Simulation summary

* HfGe2 on Ga2AsSb(001): r²SCAN with HSE06 band edges (remark: this method failed a lab check: a barrier's change between two contacts on one III–V crystal; this method failed a lab check: a barrier's change between two nitrides or other such compounds on Si or Ge) n-SBH 0.24 eV, p-SBH 0.17 eV
* BiCuPdTe3 (P212121): r²SCAN+SOC spin splitting of the valence band 36 meV, energy separation of the spin-split conduction bands 65 meV, spin-splitting strength α in the conduction band 1.3 eV Å
* tetragonal Ir$_2$GeSi (P4/nmm): PBEsol DOS within ~0.2 eV of E$_F$ 0.720 states/eV per atom
* CaGe2 (P63mc): r2SCAN Ca 3d projected DOS at the Fermi level (states/eV per Ca atom) 0.070, Ge 4s projected DOS at the Fermi level (states/eV per Ge atom) 0.027, Ge 4p projected DOS at the Fermi level (states/eV per Ge atom) 0.060